First-principles data

SrAg2Se2 in P-3m1
functional: DFT-PBEsol
Debye temperature (elastic): 191.4 K

ordered Sr0.5Ca1.5NBr in Pm
functional: DFT-r2SCAN
energy offset between the first and second valence bands: 0.00 eV

ordered ScSe0.8S0.2 in I4/m
functional: DFT-r2SCAN
density of states at the Fermi level: 0.38 per eV per atom

SrSiH in R-3m
functional: DFT-r2SCAN
intensity reflection coefficient at 450 nm: 29 %
intensity reflection coefficient at 550 nm: 32 %
intensity reflection coefficient at 633 nm: 30 %
intensity reflection coefficient at 650 nm: 30 %

Mg2RhIn in P6_3/mmc
functional: DFT-r2SCAN
intensity reflection coefficient at 450 nm: 46 %
intensity reflection coefficient at 550 nm: 57 %
intensity reflection coefficient at 633 nm: 51 %
intensity reflection coefficient at 650 nm: 51 %

BaIrO5 in P-1
functional: r2SCAN+rVV10
total magnetic moment per atom: 0.00 Bohr magnetons per atom

KMgSb in P4/nmm, 300 K
functional: r2SCAN+rVV10
frequency at 50% cumulative lattice thermal conductivity for 100 nm grains: 59 1/cm
frequency at 90% cumulative lattice thermal conductivity for 100 nm grains: 116 1/cm

ZnAl2GeSb4 in Pmn2_1
functional: r2SCAN+rVV10
ρ: 4.92 g/cc
energy relative to the most stable decomposition products: 28 meV per atom
crystal binding energy relative to isolated atoms: 3.16 eV per atom

Zr2CrPt9 in P4/mmm
functional: r2SCAN + SOC
orbital magnetic moment of zirconium with spins along c: -0.008 Bohr magnetons
orbital magnetic moment of chromium with spins along c: 0.053 Bohr magnetons
Zr orbital moment for magnetization along [110]: -0.009 Bohr magnetons
Cr orbital moment for magnetization along [110]: 0.065 Bohr magnetons

Pd6SnSbTe in I4mm
functional: DFT-r2SCAN
remark: metallic, and in good metals electrons carry most of the heat
K/G: 2.98
longitudinal sound velocity: 4.07 km s⁻¹
transverse wave speed c_T: 1.96 km s⁻¹
mean sound velocity v_m: 2.20 km s⁻¹
θ_D: 247 K
minimal lattice thermal conductivity (k_min): 0.63 W/(m·K)

Ba2Au2Zn3 in C2/m
functional: DFT-r2SCAN
Ba 5d PDOS at E_F (states/eV/Ba atom): 1.09
Au 5d PDOS at E_F (states/eV/Au atom): 0.074
Zn 3d PDOS at E_F (states/eV/Zn atom): 0.006

non-crystalline As20Sb11Te69
functional: r2SCAN+rVV10
remark: a learned potential made the glass
mass density: 5.650 g/cc
Young's modulus: 20.060 GPa
average coordination number: 2.497
average bond distance: 2.781 Å
energy of formation from the elements: 0.087 eV per atom